Mg2CdZnTeSe3 (space group Pmm2) was studied in vdW-DF3-opt1, where its conventional cell volume equals 218.6 Å³ and its number of formula units Z equals 1. CsNdS2 (space group R-3m) was studied in SevenNet-l3i5 (machine-learned potential), where its conventional cell volume (hexagonal axes, Z = 3) equals 380.7 Å³.